Calculated properties

thallium manganese trichloride in Pnma was studied in r²SCAN+SOC, where its MAE per unit volume equals 0.052 MJ/m³ and its MAE equals 0.040 meV per magnetic atom.

Zn4RuNi5 in P4/mmm was studied in r²SCAN+SOC, where its MAE per unit volume equals -0.11 MJ/m³, its MAE equals -0.026 meV per magnetic atom and its total spin magnetisation (μ₀M_spin) equals 0.07 T.

MnBi2YO6 in P1 was studied in r²SCAN+SOC, where its MAE per unit volume equals 0.85 MJ/m³, its MAE equals 0.77 meV per magnetic atom, its magnetocrystalline anisotropy field μ₀H_A equals 6.6 T, its κ (magnetic hardness) equals 3.21, its theoretical (BH)_max equals 20 kJ/m³ and its total spin magnetisation (μ₀M_spin) equals 0.32 T.

Within r²SCAN+SOC, Cr2(CN2)3 in R-3c is found to have a MAE per unit volume of -0.14 MJ/m³, a MAE of -0.055 meV per magnetic atom and a total spin magnetisation (μ₀M_spin) of 0.57 T.

Within r²SCAN+SOC, MnCd3Te4 in Pmm2 is found to have a MAE per unit volume of 0.037 MJ/m³ and a MAE of 0.063 meV per magnetic atom.

Ru2MnScC in P4/mmm was studied in r²SCAN+SOC, where its MAE per unit volume equals -1.77 MJ/m³ and its MAE equals -0.73 meV per magnetic atom.

Co4Ni15Ga in P4/mmm was studied in r²SCAN+SOC, where its MAE per unit volume equals 0.37 MJ/m³, its κ (magnetic hardness) equals 0.71, its theoretical (BH)_max equals 182 kJ/m³ and its total spin magnetisation (μ₀M_spin) equals 0.96 T.

Ca2FeIr3Ga4 in P-4m2 was studied in r²SCAN+SOC, where its MAE per unit volume equals 1.28 MJ/m³, its MAE equals 1.4 meV per magnetic atom and its total spin magnetisation (μ₀M_spin) equals 0.15 T.

MnLu2S4 thiospinel was studied in r²SCAN+SOC, where its MAE per unit volume equals 0.034 MJ/m³ and its MAE equals 0.034 meV per magnetic atom.

Within r²SCAN+SOC, MnTeO4 in P2/c is found to have a MAE per unit volume of 0.20 MJ/m³ and a MAE of 0.087 meV per magnetic atom.

Within r²SCAN+SOC, FrFe2F6 in I41/amd is found to have a MAE per unit volume of 1.21 MJ/m³ and a MAE of 0.55 meV per magnetic atom.

LaCo2In5 in Immm was studied in r²SCAN+SOC, where its MAE per unit volume equals 0.36 MJ/m³ and its MAE equals 0.20 meV per magnetic atom.

FeZr2 in I4/mcm was studied in r²SCAN+SOC, where its MAE per unit volume equals -1.08 MJ/m³, its MAE equals -0.39 meV per magnetic atom and its total spin magnetisation (μ₀M_spin) equals 0.33 T.

Within r²SCAN+SOC, CuRh2Ni5 in I4/mmm is found to have a MAE per unit volume of 1.37 MJ/m³, a MAE of 0.11 meV per magnetic atom, a magnetocrystalline anisotropy field μ₀H_A of 5.2 T, a κ (magnetic hardness) of 1.97, a theoretical (BH)_max of 89 kJ/m³ and a total spin magnetisation (μ₀M_spin) of 0.67 T.

IrCo in Pmma was studied in r²SCAN+SOC, where its MAE per unit volume equals 6.34 MJ/m³ and its MAE equals 1.0 meV per magnetic atom.

Within r²SCAN+SOC, Li3Co4O8 in R-3m is found to have a MAE per unit volume of 0.50 MJ/m³ and a MAE of 0.40 meV per magnetic atom.

Within r²SCAN+SOC, Pt9Mn2Ti in P4/mmm is found to have a MAE per unit volume of -1.19 MJ/m³, a MAE of -0.67 meV per magnetic atom and a total spin magnetisation (μ₀M_spin) of 0.62 T.

TaCs2Cl6 in Fm-3m was studied in r²SCAN+SOC, where its MAE per unit volume equals -2.93 MJ/m³ and its MAE equals -4.9 meV per magnetic atom.

Within r²SCAN+SOC, MnMgO2 in R-3m is found to have a MAE per unit volume of 0.055 MJ/m³ and a MAE of 0.014 meV per magnetic atom.

Within r²SCAN+SOC, ZnCrSiO5 in P-1 is found to have a MAE per unit volume of 0.057 MJ/m³, a MAE of 0.030 meV per magnetic atom and a total spin magnetisation (μ₀M_spin) of 0.27 T.

Within r²SCAN+SOC, Mn4NiPt5 in Pmmm is found to have a MAE per unit volume of 3.89 MJ/m³ and a MAE of 0.70 meV per magnetic atom.

PtCo5Mg2B2 in P4/mbm was studied in r²SCAN+SOC, where its MAE per unit volume equals 5.89 MJ/m³, its MAE equals 0.83 meV per magnetic atom, its magnetocrystalline anisotropy field μ₀H_A equals 34 T, its κ (magnetic hardness) equals 6.30, its theoretical (BH)_max equals 37 kJ/m³ and its total spin magnetisation (μ₀M_spin) equals 0.43 T.

Ir5Co in Amm2 was studied in r²SCAN+SOC, where its MAE per unit volume equals 2.62 MJ/m³ and its MAE equals 1.4 meV per magnetic atom.

Zn2Fe6C in P4/mmm was studied in r²SCAN+SOC, where its MAE per unit volume equals 1.02 MJ/m³, its MAE equals 0.11 meV per magnetic atom, its κ (magnetic hardness) equals 0.68, its theoretical (BH)_max equals 546 kJ/m³ and its total spin magnetisation (μ₀M_spin) equals 1.66 T.

MnCu4S4 in I-42m was studied in r²SCAN+SOC, where its MAE per unit volume equals -0.052 MJ/m³, its MAE equals -0.049 meV per magnetic atom and its total spin magnetisation (μ₀M_spin) equals 0.23 T.

Within r²SCAN+SOC, MoFeO4Cl in P4/nmm is found to have a MAE per unit volume of -0.95 MJ/m³ and a MAE of -0.70 meV per magnetic atom.

VFeSe2 in P-4m2 was studied in r²SCAN+SOC, where its MAE per unit volume equals -0.048 MJ/m³, its MAE equals -0.012 meV per magnetic atom and its total spin magnetisation (μ₀M_spin) equals 0.14 T.

bismuth chromite in P21/c was studied in r²SCAN+SOC, where its MAE per unit volume equals 0.27 MJ/m³ and its MAE equals 0.10 meV per magnetic atom.

Within r²SCAN+SOC, MnRb2I5 in I4mm is found to have a MAE per unit volume of 0.67 MJ/m³, a MAE of 1.5 meV per magnetic atom and a total spin magnetisation (μ₀M_spin) of 0.13 T.

RhMn2Cr in P4/mmm was studied in r²SCAN+SOC, where its MAE per unit volume equals -0.77 MJ/m³, its MAE equals -0.090 meV per magnetic atom and its total spin magnetisation (μ₀M_spin) equals 1.05 T.

rhombohedral Ti2CuS4 was studied in r²SCAN+SOC, where its MAE per unit volume equals 0.020 MJ/m³, its MAE equals 0.0088 meV per magnetic atom and its total spin magnetisation (μ₀M_spin) equals 0.09 T.

Within r²SCAN+SOC, Fe8Hf3Y in R3m is found to have a MAE per unit volume of 0.98 MJ/m³, a MAE of 0.14 meV per magnetic atom, a magnetocrystalline anisotropy field μ₀H_A of 2.6 T, a κ (magnetic hardness) of 1.18, a theoretical (BH)_max of 175 kJ/m³ and a total spin magnetisation (μ₀M_spin) of 0.94 T.